monoclinic At$_{2}$I (C2) by DFT-LDA => average volume per atom 43.0 A^3/atom